Computed values

According to r2SCAN meta-GGA, Ti2Rh9Ir [P4/mmm] has a bulk modulus of 268 GPa.
At the r2SCAN meta-GGA level, alpha-sodium monouranate shows a modulus of rigidity of 37 GPa and an elastic modulus of 93 GPa.
At the r2SCAN meta-GGA level, MgNiBN [P4/nmm] shows an unscreened plasma energy of the conduction electrons of 2.33 eV, a smallest eigenvalue of the unscreened plasma frequency tensor of 0.64 eV, a lowest bulk plasmon energy of 14.45 eV, a solar absorptivity of the opaque material of 57 % and a hyperbolic bandwidth of 0.37 eV.
At the mTASK level, ScInN2 [R-3m] shows an electron band mass of 0.72 m0.
According to r2SCAN meta-GGA, a chemically disordered alloy of Rh0.5Ni1.5Si [Pnma] has an atomic volume of 11.4 Å³ per atom.
According to r2SCAN meta-GGA, Li10ZnP4S16 [P1] has a V_zz at the Zn nucleus of -2.55 ×10²¹ V/m², an EFG asymmetry parameter η at the Zn site of 0.66, an abs(C_Q) for Zn of 7.52 MHz and a highest zero-field quadrupole resonance frequency of the Zn nuclei of 2.10 MHz.
According to a dielectric-dependent hybrid+SOC, β-Al0.25In0.25Ga1.5O3/β-Ga2O3 on β-In0.25Ga1.75O3(010) (remark: this method failed a lab check: barrier for holes) has a VBO (first layer − the second layer) of -0.013 eV.
According to MACE-MPA-0 (machine-learned potential), Mn3Al4 [Immm] has an atomic volume of 13.8 Å³ per atom.
At the r2SCAN+rVV10 level, C6H8F12N4Ta2 [P2_1/c] shows a V_zz at the Ta nucleus of 4.71 ×10²¹ V/m², an EFG asymmetry parameter η at the Ta site of 0.23, an abs(C_Q) for Ta of 361 MHz and a highest zero-field quadrupole resonance frequency of the Ta nuclei of 77.0 MHz.
According to HSE06 hybrid DFT, a Hg-on-Ag antisite (Hg_Ag) in wurtzite-stannite Ag2HgSnSe4 has a donor level (+1/0) above E_v of 0.47 eV and a donor level (+1/0) below E_c of 0.00 eV.
At the r2SCAN+rVV10 level, the fcc platinum(100)/cubic cesium lead chloride (100) interface shows a smallest cross-interface atomic separation of 2.40 angstrom and an interfacial dipole energy of 0.984 eV.
According to r2SCAN+rVV10, the cubic ZrRh3(100)/monoclinic CuAl(001) interface has an ideal work of separation of 5.48 J/m2, a smallest cross-interface atomic separation of 2.40 angstrom and a contact potential difference V_CPD of 0.766 eV.